| Compound | Space group | Method | Result |
|---|---|---|---|
| Sc3Te2S2 | C2/m | r2SCAN | conventional cell volume (Z = 2) 333.6 Å³; volume per atom 23.83 Å³ |
| Y5Si2O12 | C2/m, monoclinic | SevenNet-0 (machine-learned potential) | conventional cell volume (38 atoms) 476.8 Å³ |